Simulation summary

crystal; symmetry; theory; result
In3AlSb4 (indium aluminum antimonide); Pmm2, No. 25; PBE; "cell volume V 278.8 Å³; number of formula units Z 1; volume per atom 34.85 Å³"
ZnGa2S4; R-3m; r²SCAN+rVV10; "unit-cell volume (hexagonal axes) 422.9 Å³; number of atoms in the cell 21"
tungsten digermanide (WGe2); I4/mmm, No. 139; BLYP; unit cell volume (Z = 2) 98.71 Å³
A15 niobium-three-tin; Pm-3n, No. 223; optB86b-vdW; unit cell volume (8 atoms) 147.5 Å³
TiMoN2; P63/mmc; PET-OMat-S (machine-learned potential); "volume of the unit cell 79.41 Å³; number of formula units Z 2"
Li-Mg-Zn compound LiMg3Zn; Cmcm, No. 63; r2SCAN; "unit cell volume 374.8 Å³; number of formula units Z 4"
KPo4Te3; Pm-3m, No. 221; r²SCAN+rVV10; "volume of the unit cell 281.7 Å³; number of atoms in the cell 8"
Zn2TlAlCl4; Cm; r2SCAN; "unit cell volume 437.9 Å³; number of atoms in the cell 16; volume per atom 27.37 Å³"